With HSE06 + SOC, we obtain for AlAs0.875P0.125/Al0.0625Ga0.9375As on GaAs(001) a band offset CBM(Al0.0625Ga0.9375As) − CBM(AlAs0.875P0.125) of 0.000 eV, a band offset VBM(AlAs0.875P0.125) − VBM(Al0.0625Ga0.9375As) of -0.600 eV, a computed band gap of AlAs0.875P0.125 of 1.974 eV and a computed band gap of Al0.0625Ga0.9375As of 1.373 eV.
With a dielectric-dependent hybrid + SOC, we obtain for BaTiO3/KTaO3 on SrTiO3(001) (remark: this method failed a lab check: barrier for electrons) a band offset CBM(KTaO3) − CBM(BaTiO3) of 0.109 eV.
Calculations on the junction between cadmium telluride and HgxCd1−xTe (x = 0.6875) on CdTe(001) with HSE06 + SOC yield a band offset CBM(Hg0.6875Cd0.3125Te) − CBM(CdTe) of -0.823 eV, a band offset VBM(CdTe) − VBM(Hg0.6875Cd0.3125Te) of -0.338 eV, a computed band gap of CdTe of 1.27 eV and a computed band gap of Hg0.6875Cd0.3125Te of 0.105 eV.
With HSE06 + SOC, we obtain for the junction between silicon and Ge1−xSnx (x = 0.125) on Si0.59Ge0.41(001) a band offset CBM(Ge0.875Sn0.125) − CBM(Si) of 0.504 eV, a band offset VBM(Si) − VBM(Ge0.875Sn0.125) of -1.13 eV, a computed band gap of Si of 0.854 eV and a computed band gap of Ge0.875Sn0.125 of 0.230 eV.
With a dielectric-dependent hybrid + SOC, we obtain for the junction between LaAlxSc1−xO3 (x = 0.25) and bismuth scandate on BiScO3(001) (remark: this method failed a lab check: barrier for electrons) a band offset CBM(BiScO3) − CBM(LaAl0.25Sc0.75O3) of -1.901 eV.
With HSE06 + SOC, we obtain for In0.25Ga0.75Sb/AlSb on GaSb(001) a band offset CBM(AlSb) − CBM(In0.25Ga0.75Sb) of 0.540 eV, a band offset VBM(In0.25Ga0.75Sb) − VBM(AlSb) of 0.516 eV, a computed band gap of In0.25Ga0.75Sb of 0.400 eV and a computed band gap of AlSb of 1.456 eV.
With HSE06 + SOC, we obtain for the junction between Zn0.0625Mg0.9375S0.5625Se0.4375 and ZnxCd1−xSe (x = 0.5) on InP(001) a band offset CBM(Zn0.5Cd0.5Se) − CBM(Zn0.0625Mg0.9375S0.5625Se0.4375) of -0.974 eV, a band offset VBM(Zn0.0625Mg0.9375S0.5625Se0.4375) − VBM(Zn0.5Cd0.5Se) of -0.951 eV, a computed band gap of Zn0.0625Mg0.9375S0.5625Se0.4375 of 3.676 eV and a computed band gap of Zn0.5Cd0.5Se of 1.751 eV.
With HSE06 + SOC, we obtain for the junction between HgxMg1−xS (x = 0.1875) and gallium arsenide on GaAs(110) (remark: this method failed a lab check: barrier for electrons) a band offset CBM(GaAs) − CBM(Hg0.1875Mg0.8125S) of 0.014 eV.